Calculations on ZrMn2FeIr4Ga2 [P4/mmm] with DFT-r2SCAN yield a cell volume V (10 atoms) of 143.9 Å³ and a volume per atom of 14.39 Å³.
Calculations on Cu4CdSn3Bi4 [P-43m] with MACE-MPA-0 (machine-learned potential) yield a cell volume V (12 atoms) of 296.1 Å³.
With DFT-r2SCAN, we obtain for AuCuNi2Zn4 [R-3m, No. 166] a cell volume V (hexagonal axes) of 307.4 Å³ and a number of formula units Z of 3.
With MACE-MPA-0 (machine-learned potential), we obtain for ZrFe6Ge6 [P6/mmm] a cell volume V (13 atoms) of 180.0 Å³.
Calculations on AuCuF6 [R-3, No. 148] with r2SCAN+SOC yield a cell volume V (hexagonal axes) of 337.2 Å³ and a number of formula units Z of 3.
With PET-OMat-S (machine-learned potential), we obtain for Al5NiRu [R3m, No. 160] a cell volume V (hexagonal axes, Z = 3) of 308.4 Å³.
With SevenNet-0 (machine-learned potential), we obtain for AgS2Sc [P3m1, No. 156] a cell volume V (Z = 1) of 84.36 Å³ and a volume per atom of 21.09 Å³.
With DFT-PBE, we obtain for cubic K2ReBr6 [Fm-3m] (remark: not the ground state) a cell volume V of 1207 Å³ and a number of formula units Z of 4.
With r2SCAN+rVV10, we obtain for CrHO2Sr [P42/mmc, No. 131] a cell volume V (10 atoms) of 111.2 Å³.
With DFT-HSE06, we obtain for CaFeO2 [I41/amd, No. 141] a cell volume V (16 atoms) of 191.4 Å³ and a volume per atom of 11.96 Å³.
With MS-B86bl, we obtain for B2 LaMg [Pm-3m, No. 221] a cell volume V (Z = 1) of 62.79 Å³.
Calculations on Hg3Se4Tl2 [C2/c, No. 15] with OFR2 yield a cell volume V of 996.8 Å³, a number of formula units Z of 4 and a volume per atom of 27.69 Å³.
With DFT-PBE, we obtain for Ag8Se6Sn [Pmn21, No. 31] a cell volume V (Z = 2) of 721.6 Å³ and a volume per atom of 24.05 Å³.
With r2SCAN0, we obtain for Al2Mg3Se6 [R3, No. 146] a cell volume V (hexagonal axes, 33 atoms) of 861.3 Å³.
Calculations on F5MoZn [C2/c, No. 15] with r2SCAN+U yield a cell volume V (Z = 4) of 383.3 Å³ and a volume per atom of 13.69 Å³.
Calculations on AsCdPbSb [I212121, No. 24] with PET-OMat-S (machine-learned potential) yield a cell volume V of 551.4 Å³ and a number of atoms in the cell of 16.
Calculations on NbRu [R-3m, No. 166] with PBE+SOC yield a cell volume V (hexagonal axes, Z = 3) of 96.83 Å³ and a volume per atom of 16.14 Å³.
With DFT-HSE06, we obtain for PbGe3Te4 [R3m] a cell volume V (hexagonal axes, 24 atoms) of 728.7 Å³.
Calculations on cubic AlLaO3 [Pm-3m, No. 221] with SevenNet-l3i5 (machine-learned potential) yield a cell volume V of 55.35 Å³ and a number of formula units Z of 1.
With HISS+SOC, we obtain for Ag2GeTe4Zn [I-4, No. 82] a cell volume V of 486.7 Å³ and a number of atoms in the cell of 16.
With DFT-HSE06, we obtain for CuIn3Mg3Rh2 [P-62m, No. 189] a cell volume V of 157.7 Å³ and a number of atoms in the cell of 9.
Calculations on Ca3LaTaAl3O12 [Amm2] with MACE-MPA-0 (machine-learned potential) yield a cell volume V of 456.7 Å³ and a number of formula units Z of 2.
With DFT-PBEsol, we obtain for ordered Mg0.5Cd0.5SiAs2 [I-4, No. 82] a cell volume V of 375.4 Å³, a number of atoms in the cell of 16 and a volume per atom of 23.46 Å³.
Calculations on Mn2ReTi5 [I4/mmm, No. 139] with DFT-r2SCAN yield a cell volume V of 249.3 Å³, a number of atoms in the cell of 16 and a volume per atom of 15.58 Å³.